Computed values

With optB88-vdW, we obtain for a Cr substitutional on Mo (Cr(Mo)) (8-fold site) in Ta4W2Mo3 (space group P-3m1, #164) (1 out of 12) a DOS near E_F (about ±0.4 eV) of 0.619 states/eV per atom.
With revM06, we obtain for AlBNP (space group C2/m, #12) (under an applied pressure of 10 GPa) a calculated E_gap of 3.44 eV.
With r2SCAN, we obtain for CuAgB2S2Se2 (space group C2, #5) ((010) plane strained biaxially by -0.8%) a lowest zone-center optical phonon frequency (negative if imaginary) of 43.01 cm^-1, a ⟨ε_∞⟩ of 8.095 and a direction-averaged n(0) of 2.845.
Calculations on Na3Ga3VO8 (space group C2/m, #12) with r2SCAN+U shifted to the HSE06 gap yield a long-wavelength index of refraction of 1.86, a high-frequency dielectric constant ε_∞ of 3.45, a refractive index at 589 nm of 1.90, a birefringence in the long-wavelength limit of 0.174, a birefringence at 589 nm of 0.197 and an Abbe number V_d of 30.
Calculations on YZr2Al6 (space group P6/mmm, #191) with r2SCAN yield a mean imaginary part of the interband dielectric function from 800 to 2500 nm of 22.
Calculations on Y2MnS4 (space group Fd-3m) (at 300 K) with r2SCAN yield a 50% quantile of the κ_L-weighted phonon frequency distribution of 34 cm^-1 and a 90% quantile of the κ_L-weighted phonon frequency distribution of 97 cm^-1.
With PET-MAD-S 1.6 (machine-learned potential), we obtain for Sc5Y3N8 (space group R-3m, #166) a lowest zone-center optical phonon frequency (negative if imaginary) of 74.73 cm^-1, an isotropic average of the lattice thermal conductivity tensor at 300 K of 11.39 W/(m K), a lattice contribution to the thermal conductivity normal to the c axis at 300 K of 12.10 W/(m K), a lattice contribution to the c-axis thermal conductivity at 300 K of 9.983 W/(m K) and an average κ_L at 300 K (isotopically pure) of 11.39 W/(m K).
Calculations on Ba2Au4Ge3As (space group P-4m2, #115) with r2SCAN yield a barium 5p occupation number per atom of 6.0, a Ba 5p-band center vs. E_F (occupied states) of -13.44 eV, a gold 5d occupation number per atom of 9.6, an Au 5d-band center vs. E_F (occupied states) of -4.87 eV, a germanium 4s occupation number per atom of 1.7 and a Ge 4s-band center vs. E_F (occupied states) of -8.35 eV.
With r2SCAN, we obtain for ScCm2TaO7 (space group Imma, #74) a calculated E_g^dir of 3.14 eV.
Calculations on ordered Ag2Se0.5S0.5 (space group I41md, #109) with r2SCAN+rVV10 yield a ΔE(VB1–VB2) of 0.00 eV.
Calculations on LaMnO4 (space group P21/c, #14) with r2SCAN+U yield an elastic constant C11 of 228 GPa, an elastic constant C12 of 60.3 GPa, an elastic constant C13 of 64.6 GPa, an elastic constant C22 of 179 GPa, an elastic constant C23 of 66.2 GPa and an elastic constant C33 of 164 GPa.
Calculations on Ti12Fe12N5 (space group F-43m, #216) (double counting: fixed, bands: r2scan, kelvin: 600) with r2SCAN+DMFT at 600 K with a fixed double counting, paramagnetic yield an energy gap from paramagnetic DMFT of 0.0 eV, a largest PM-state long-lived site magnetic moment along one axis calculated with DMFT of 0.81 Bohr magnetons and a maximum root-mean-square z component of the instantaneous local moment in DMFT of 1.95 Bohr magnetons.
With SOGGA, we obtain for an AuInSb(11-20) slab (space group P3m1, #156) (12.2 Å slab) a DOS near E_F (about ±0.2 eV) of 0.467 states/eV per atom.
Calculations on SrAg5Te4 (space group Immm) with r2SCAN+rVV10 yield a formation energy per atom of -0.38 eV/atom.
With r2SCAN+U+rVV10, we obtain for NaTlMn2I8 (space group P-3, #147) an unscreened plasma frequency of 1.26 eV, a r.m.s. Fermi speed of 2.39 ×10⁵ m/s, an interconnect figure of merit ρλ of 87.1 ×10⁻¹⁶ Ω m², an ω_p,min of 0.45 eV, a largest principal plasma frequency of 1.51 eV and a ρλ along the most favorable axis of 64.1 ×10⁻¹⁶ Ω m².
Calculations on EuV2O6 (space group C2/m, #12) with r2SCAN yield an average Bader charge of Eu of 1.98 e, an average Bader charge of V of 2.26 e and an average Bader charge of O of -1.08 e.